Formula	Symmetry	Functional	Resistivity times mean free path along worst axis [×10⁻¹⁶ Ω m²]
Pd2PtZn6	C2/c	r2SCAN	24.7